Computed values

DFT-r2SCAN predicts that La2MgO2Se2 in P-4m2 has a strongest Raman line of 440 cm-1, a strongest Raman line percent of area of 30, a strongest Raman line efficiency of 170 ×10⁻⁹ per cm per sr, a total Raman efficiency of 560 ×10⁻⁹ per cm per sr and a mean electronic permittivity of 5.19. DFT-r2SCAN gives ScAl₇N₈ in Cm a strongest Raman line of 765 cm-1, a strongest Raman line percent of area of 9, a strongest Raman line efficiency of 17 ×10⁻⁹ per cm per sr, a total Raman efficiency of 190 ×10⁻⁹ per cm per sr and a mean electronic permittivity of 4.52.